Computed values

| formula | space group | theory | energy above hull [meV/atom] | cohesive energy [eV/atom] | states at Fermi level [per eV per atom] | unenhanced Sommerfeld coefficient [mJ/(mol K²)] | density [g/cm³] | formation energy with spin-orbit coupling [eV/atom] |
|---|---|---|---|---|---|---|---|---|
| Hf<sub>3</sub>TiIn<sub>2</sub>C<sub>2</sub> | P3m1 | DFT-r2SCAN | 16 | 6.27 | 0.25 | 4.64 | 10.23 | -0.800 |